Calculated properties

Crystal, Symmetry, System, Method, Remark, Result
Y(CN2)F, P21/m, electrons, r2SCAN + SOC, -, maximum PF/τ at 300 K 6.0 ×10¹⁰ W/(m K² s); maximum PF/τ at 600 K 15 ×10¹⁰ W/(m K² s); maximum PF/τ at 900 K 25 ×10¹⁰ W/(m K² s)
InBi3O6, R-3, electron transport, r2SCAN + SOC, -, maximum PF/τ at 300 K 6.4 ×10¹⁰ W/(m K² s); maximum PF/τ at 600 K 15 ×10¹⁰ W/(m K² s); maximum PF/τ at 900 K 21 ×10¹⁰ W/(m K² s)
GaAgTeSe, I212121, electron transport, HSE06 + SOC, -, maximum PF/τ at 300 K 1.3 ×10¹⁰ W/(m K² s); maximum PF/τ at 600 K 3.5 ×10¹⁰ W/(m K² s); maximum PF/τ at 900 K 6.8 ×10¹⁰ W/(m K² s)
Cu2YLiP2, P-3m1, electron transport, HSE06 + SOC, -, maximum PF/τ at 300 K 3.2 ×10¹⁰ W/(m K² s); maximum PF/τ at 600 K 11 ×10¹⁰ W/(m K² s); maximum PF/τ at 900 K 22 ×10¹⁰ W/(m K² s)
ZrSc2Ag2S6, P-31m, electron transport, r2SCAN + SOC, "The undoped crystal's own electrons and holes change the coefficient by 10 μV/K or more up to 10¹⁸ per cm³ at 900 K, and the second set's often at heavier doping and lower temperature too. Those values hang on the gap, and on giving electrons and holes the same relaxation time. r2SCAN usually makes a gap too narrow. HSE06 gives these bands a gap of 1.69 eV", maximum PF/τ at 300 K 13 ×10¹⁰ W/(m K² s); maximum PF/τ at 600 K 34 ×10¹⁰ W/(m K² s); maximum PF/τ at 900 K 56 ×10¹⁰ W/(m K² s)
2H-WS2, P63/mmc, hole transport, HSE06 + SOC, -, peak thermoelectric power factor per relaxation time at 300 K for a thermopower magnitude of 100 μV/K or more 3.1 ×10¹⁰ W/(m K² s); peak thermoelectric power factor per relaxation time at 600 K for a thermopower magnitude of 100 μV/K or more 10 ×10¹⁰ W/(m K² s); peak thermoelectric power factor per relaxation time at 900 K for a thermopower magnitude of 100 μV/K or more 25 ×10¹⁰ W/(m K² s)
Ba2(NO3)(OH)3, P-62m, electrons, HSE06 + SOC, "The electrons are so heavy that they may hop rather than move in bands, which the calculation assumes", maximum PF/τ at 300 K 6.1 ×10¹⁰ W/(m K² s); maximum PF/τ at 600 K 9.7 ×10¹⁰ W/(m K² s); maximum PF/τ at 900 K 11 ×10¹⁰ W/(m K² s)
CdSr2As2, Cmc21, electron transport, r2SCAN + SOC, -, peak thermoelectric power factor per relaxation time at 300 K for a thermopower magnitude of 100 μV/K or more 1.4 ×10¹⁰ W/(m K² s); peak thermoelectric power factor per relaxation time at 600 K for a thermopower magnitude of 100 μV/K or more 3.9 ×10¹⁰ W/(m K² s); peak thermoelectric power factor per relaxation time at 900 K for a thermopower magnitude of 100 μV/K or more 11 ×10¹⁰ W/(m K² s)
anti-K2NiF4-type Ca4As2O, -, hole transport, HSE06 + SOC, -, maximum PF/τ at 300 K 5.4 ×10¹⁰ W/(m K² s); maximum PF/τ at 600 K 17 ×10¹⁰ W/(m K² s); maximum PF/τ at 900 K 33 ×10¹⁰ W/(m K² s)
AgH3C5O3S, P-1, holes, HSE06 + SOC, -, maximum PF/τ at 300 K 12 ×10¹⁰ W/(m K² s); maximum PF/τ at 600 K 14 ×10¹⁰ W/(m K² s); maximum PF/τ at 900 K 14 ×10¹⁰ W/(m K² s)
delta-Y2S3, -, hole transport, r2SCAN + SOC, -, maximum PF/τ at 300 K 2.8 ×10¹⁰ W/(m K² s); maximum PF/τ at 600 K 5.7 ×10¹⁰ W/(m K² s); maximum PF/τ at 900 K 9.7 ×10¹⁰ W/(m K² s)
Ga2In6PtO8, Fm-3m, electron transport, HSE06 + SOC, -, maximum PF/τ at 300 K 1.6 ×10¹⁰ W/(m K² s); maximum PF/τ at 600 K 4.5 ×10¹⁰ W/(m K² s); maximum PF/τ at 900 K 8.2 ×10¹⁰ W/(m K² s)